First-principles data

Compound	Space group	Case	Theory	Remark	Result	observed
Ba4ZnSi3	Pmm2, No. 25	-	r2SCAN	-	second-order elastic constant C11 68.9 GPa; second-order elastic constant C12 13.4 GPa; second-order elastic constant C13 13.7 GPa; second-order elastic constant C22 62.0 GPa; second-order elastic constant C23 21.8 GPa; second-order elastic constant C33 32.3 GPa	-
ThSe2Cl2	C2/m, No. 12	+1.5% biaxial strain in the (001) plane	HSE06+D3(BJ)	-	computed energy band gap 1.77 eV	-
SrPt3Ge	I4mm, No. 107	-	r2SCAN	-	cell volume per atom 19.3 Å³/atom	-
spinel Sn3N4	Fd-3m, No. 227	-	optB88-vdW	-	computed minimum vertical band gap 0.218 eV	band gap 1.55 eV (γ, spinel)
bandylite (Cu[B(OH)4]Cl)	-	(001) facet, Cl termination above 4 H	r2SCAN	-	on-site magnetic moment μ of the outermost Cu atoms 0.72 Bohr magnetons	-
Na2Sc2MoO6	C2/m	-	r2SCAN+U	-	magnetization M 0.18 μB per atom	-
La2OS2	P4/nmm, No. 129	-	HSEsol	-	computed energy band gap 0.70 eV	-
Nb2PdS5	C2/m, No. 12	-	r2SCAN + spin-orbit coupling	The undoped crystal's own electrons and holes change the coefficient by 10 μV/K or more up to 10²¹ per cm³ at 300 K, up to 10²¹ at 600 K and up to 10²¹ at 900 K, and the second set's often at heavier doping and lower temperature too. Those values, of which some even have their sign reversed, hang on the overlap, and on giving electrons and holes the same relaxation time. r2SCAN can close a real gap. HSE06 gives these bands no gap	largest principal value of the undoped σ/τ tensor at room temperature 30 ×10¹⁸ per Ω m s; largest principal value of the undoped σ/τ tensor at 600 K 34 ×10¹⁸ per Ω m s; largest principal value of the undoped σ/τ tensor at 900 K 37 ×10¹⁸ per Ω m s; undoped σ/τ along the second-best conducting axis at room temperature 27 ×10¹⁸ per Ω m s; undoped σ/τ along the second-best conducting axis at 600 K 31 ×10¹⁸ per Ω m s; undoped σ/τ along the second-best conducting axis at 900 K 36 ×10¹⁸ per Ω m s	-
SnPb4SeTe4	C2/m, No. 12	-	r2SCAN	doubtful	CBM effective mass 0.15 mₑ	-
SrCaAuSb	F-43m, No. 216	+0.75% uniaxial strain along [100]	HSE06	-	lowest q = 0 optical phonon frequency ν_opt (minus sign if imaginary) 44.18 cm^-1	-
interface between molybdenum(110) and lithium metasilicate (100)	-	-	r2SCAN+rVV10	-	interfacial spacing d 2.40 angstrom	-
FrHg3F9	P6/mmm, No. 191	-	r2SCAN	-	bare conduction-electron plasma energy E_p 2.81 eV; lowest principal unscreened plasma frequency 2.42 eV; first (lowest) plasmon energy 2.31 eV; width of the transparency window above the plasmon 2.42 eV; solar absorptivity of the opaque material 52 %; fraction of daylight transmitted by a 10-nm-thick film 96 %	-
Bi3ScO6	R-3	Sn on Bi's site	r2SCAN with HSE06 band edges	-	ZPL energy for hole capture by the -1 charge state 1.78 eV; relaxation energy E_rel (hole capture, initial charge -1) 1.04 eV; average phonon energy for hole capture in charge state -1 42 meV; lower bound on the Huang–Rhys factor S for hole capture in charge state -1 24.6; classical activation barrier to radiationless hole capture at a centre of charge -1 0.13 eV; E_em (radiative h⁺ capture, initial charge -1) 0.74 eV	-
trigonal BaSi2	P-3m1	+0.8% uniaxial strain along [11-20]	HSE06	-	electronic DOS in a window of about ±0.2 eV centered on the Fermi energy 0.210 states/eV per atom; ⟨v_F⟩ 6.743 10⁵ m/s	-
AgAl3As2Se2	P-4m2	-	r2SCAN	-	ΔH_f -0.67 eV/atom	-
Cd2OSe	I-42d, No. 122	point defect Li_Cd, in the growth that favours it most	r2SCAN with HSE06 band edges	-	energy of formation for net charge +1 with the electron chemical potential at the VBM 0.44 eV; energy of formation for net charge 0 with the electron chemical potential at the VBM 1.21 eV; energy of formation for net charge -1 with the electron chemical potential at the VBM 1.76 eV	-